Calculated properties

r²SCAN gives Ga3Al3P4Bi2 [Pmm2] a volume of the conventional unit cell of 283.9 Å³ and a number of atoms in the cell of 12. SevenNet-l3i5 (machine-learned potential) predicts that GaInAl3N5 [R3m] has a volume of the conventional unit cell (hexagonal axes, 30 atoms) of 287.9 Å³ and a volume per atom of 9.597 Å³. PET-OMat-S (machine-learned potential) gives In2Ga3AlP6 [Pm] a volume of the conventional unit cell (Z = 1) of 271.5 Å³. HSE gives Cu2GeS3 [Imm2] a volume of the conventional unit cell of 223.7 Å³, a number of formula units Z of 2 and a volume per atom of 18.64 Å³. GGA-PBEsol predicts that Nb2TiCN2 [P3m1] has a volume of the conventional unit cell (6 atoms) of 61.82 Å³. BEEF-vdW gives GaCdZn2Rh8Sc4 [I4/mmm] a volume of the conventional unit cell of 504.6 Å³, a number of atoms in the cell of 32 and a volume per atom of 15.77 Å³. r²SCAN gives Rh4NaSi3 [P4/mmm] a volume of the conventional unit cell of 123.7 Å³ and a number of atoms in the cell of 8. revPBE0 gives AlIn3P4 [Pm] a volume of the conventional unit cell (8 atoms) of 196.3 Å³ and a volume per atom of 24.54 Å³. r²SCAN gives Zr6Ru5Pt [Immm] a volume of the conventional unit cell (Z = 2) of 420.5 Å³. r²SCAN gives SnAlAgS4 [I-4] a volume of the conventional unit cell of 338.5 Å³ and a number of formula units Z of 2. PET-OMat-S (machine-learned potential) gives AgSc2Cd [P4/mmm] a volume of the conventional unit cell (Z = 1) of 85.14 Å³. GGA-PBEsol predicts that 6H-SiC [P63mc] has a volume of the conventional unit cell (Z = 6) of 124.2 Å³ and a volume per atom of 10.35 Å³.